Calculated properties

Formula  Symmetry  Functional  Remark  Result
GaAl7As8  C2/m  GFN1-xTB (tight binding)  doubtful: it relaxed to a cell whose proportions differ from the given one's by over 8%  unit cell volume 546.7 Å³; number of atoms in the cell 32
NiBi2  C2/m  SevenNet-0 (machine-learned potential)  -  cell volume V (Z = 4) 287.3 Å³
LuBiB15C11N15H26Te3  P1  r2SCAN+rVV10  -  cell volume V 732.2 Å³; number of formula units Z 1
GaAlLi$_{2}$K$_{4}$P$_{4}$  I222  DFT (PBEsol)  -  conventional cell volume 542.4 Å³; number of formula units Z 2